Within r²SCAN+rVV10 shifted to the HSE06 gap, FrAmI3 (space group Cmcm) is found to have a refractive index na at 589 nm of 2.39, a RI at 589 nm (along b) of 2.04 and a real part of the refractive index for E ∥ c at 589 nm of 2.11.
monoclinic Bi2CdS4 (space group C2/m) was studied in r²SCAN+rVV10 shifted to the HSE06 gap, where its index of refraction at 589 nm almost perpendicular to the ab-plane equals 3.63, its principal refractive index at 589 nm (5° from a) equals 3.71 and its RI at 589 nm (along b) equals 3.88.
Tl3La2TbS6 (space group C2/m) was studied in r²SCAN+rVV10 shifted to the HSE06 gap, where its refractive index na at 589 nm equals 2.71, its RI at 589 nm (along b) equals 2.71 and its refractive index n for 589 nm light polarised normal to (001) equals 2.74.
Within r²SCAN+rVV10 shifted to the HSE06 gap, orthorhombic Cs3InI4 (space group Cmmm) is found to have a refractive index na at 589 nm of 1.93, a RI at 589 nm (along b) of 1.94 and a real part of the refractive index for E ∥ c at 589 nm of 1.94.
monoclinic K3Ni2SbO6 (space group C2/m) was studied in r²SCAN+U shifted to the HSE06 gap, where its refractive index n for 589 nm light polarised normal to (001) equals 1.84, its principal refractive index at 589 nm (27° from a) equals 1.92 and its RI at 589 nm (vibration direction 27° from b) equals 1.93.
orthorhombic Ba2Nd2Fe4O11 (space group Cmmm) was studied in r²SCAN+U shifted to the HSE06 gap, where its refractive index na at 589 nm equals 2.28, its RI at 589 nm (along b) equals 2.27 and its real part of the refractive index for E ∥ c at 589 nm equals 2.30.
Within r²SCAN+U shifted to the HSE06 gap, triclinic ZnCoO(PO4) (space group P-1) is found to have a RI at 589 nm (vibration direction 47° from b) of 1.87, a principal refractive index at 589 nm (34° from a) of 1.94 and a real part of the refractive index for E ∥ c at 589 nm of 2.42.
Within r²SCAN shifted to the HSE06 gap, Rb3InV2O8 (space group P-3m1) is found to have a no(589 nm) of 1.86 and a real part of the refractive index for E ∥ c at 589 nm of 1.91.
monoclinic CaAsSe3 (space group P21/c) was studied in r²SCAN+rVV10 shifted to the HSE06 gap, where its principal refractive index at 589 nm (13° from a) equals 3.03, its RI at 589 nm (along b) equals 3.11 and its refractive index at 589 nm at 47° to the c axis equals 3.28.
triclinic Ag14Sn2Te9 (space group P-1) was studied in r²SCAN+rVV10 shifted to the HSE06 gap, where its principal refractive index at 589 nm (45° from a) equals 3.89, its refractive index at 589 nm at 40° to the c axis equals 3.99 and its RI at 589 nm (vibration direction 39° from b) equals 4.74.
CsPbBr3 (space group P4/mbm) was studied in r²SCAN+rVV10 shifted to the HSE06 gap, where its no(589 nm) equals 2.16 and its real part of the refractive index for E ∥ c at 589 nm equals 2.27.
orthorhombic Ga2Sn2S5 (space group Pna21) was studied in r²SCAN shifted to the HSE06 gap, where its refractive index na at 589 nm equals 2.89, its RI at 589 nm (along b) equals 3.04 and its real part of the refractive index for E ∥ c at 589 nm equals 3.20.